Computed values

formula, symmetry, theory, result
Ag3Sn, "Imm2, #44", WC, conventional cell volume 147.5 Å³; number of formula units Z 2
CaCu5-type YCu5, "P6/mmm, #191", RPBE, volume of the conventional unit cell 93.73 Å³; number of atoms in the cell 6
Ti6C5Se, C2/m, PBEsol, unit-cell volume (24 atoms) 264.7 Å³
Na2N3I, P4/mbm, HSE06, volume of the unit cell 232.3 Å³; number of atoms in the cell 12; volume per atom 19.36 Å³
Tl3Np3GeS8, "R-3m, #166", r²SCAN+rVV10, cell volume V (hexagonal axes) 1235 Å³; number of atoms in the cell 45
Ti5SnSi2, I4/mcm, SevenNet-0 (machine-learned potential), conventional cell volume (32 atoms) 539.1 Å³
Y3CoSi2, "Pnma, #62", r2SCAN, unit cell volume 525.1 Å³; number of formula units Z 4
PtPd2In, "P4/mmm, #123", r²SCAN-L, unit cell volume (4 atoms) 65.74 Å³; volume per atom 16.44 Å³
BaAl4, I4/mmm, r2SCAN, unit cell volume 235.5 Å³; number of atoms in the cell 10
KLiWCl6, "F-43m, #216", PBEsol, volume of the conventional unit cell 866.6 Å³; number of formula units Z 4; volume per atom 24.07 Å³
Mg5Al6O14, P2/m, r2SCAN, cell volume 233.2 Å³; number of atoms in the cell 25
Zr5Te4, "I4/m, #87", r2SCAN, volume of the conventional unit cell (18 atoms) 457.8 Å³; volume per atom 25.43 Å³